Computed values

Compound; Symmetry; Method; Result
ordered HfSb₀.₅As₀.₅; P6̄m2; r²SCAN; unit cell volume (4 atoms) 89.48 Å³
Sc₂MnCuGa₄; Amm2; PBEsol; "volume of the conventional unit cell 252.4 Å³; number of atoms in the cell 16"
Ti₂TaO₅N; I4₁md; HSE06; "unit cell volume 428.4 Å³; number of atoms in the cell 36; volume per atom 11.90 Å³"
CdZn3Se4; Cm; WC; "unit-cell volume 388.7 Å³; number of atoms in the cell 16"
zircon-type lutetium phosphate; -; PBEsol; "unit cell volume 268.4 Å³; number of atoms in the cell 24"
inverse trirutile Cr₂TeO₆; -; r²SCAN; "unit cell volume (Z = 2) 187.2 Å³; volume per atom 10.40 Å³"
A15 trivanadium silicide; Pm3̄n; AM05; "cell volume 100.4 Å³; number of formula units Z 2"
ordered Hf₀.₂₅Zr₀.₅Ti₀.₂₅N; C2; MACE-MPA-0 (machine-learned potential); volume of the unit cell (32 atoms) 368.8 Å³
yttrium scandate (YScO₃); Pmm2; PBE; "volume of the conventional unit cell 71.36 Å³; number of atoms in the cell 5"
ScCrN₂; R3̄m; r²SCAN+rVV10; unit cell volume (hexagonal axes, 12 atoms) 118.8 Å³
In₆MoO₁₂; R3̄; r²SCAN+rVV10; "volume of the conventional unit cell (hexagonal axes) 694.8 Å³; number of formula units Z 3"
InAl2NP2; Cm; SevenNet-0 (machine-learned potential); "unit cell volume 219.8 Å³; number of atoms in the cell 12"
MgCaTe₂; P4/mmm; PET-OMAD-S (machine-learned potential); "cell volume 114.3 Å³; number of formula units Z 1"
maricite-type AgMnVO₄; -; r²SCAN+U; "cell volume 350.6 Å³; number of formula units Z 4"
Si₄C₃Ge; Amm2; SCAN; "cell volume (16 atoms) 201.1 Å³; volume per atom 12.57 Å³"
manganese hexafluorotitanate (MnTiF₆); R3̄; r²SCAN+U; "cell volume (hexagonal axes) 336.2 Å³; number of formula units Z 3"